Computed values

[DFT-r2SCAN] Pd2B (Fm-3m): ρ_calc = 9.84 g/cm3, atomization energy per atom = 4.95 eV atom⁻¹, total DOS at the Fermi energy = 0.202 per eV per atom [observed: Pd2B (orthorhombic, Pnnm): density 9.93 g/cm³ (theoretical density)]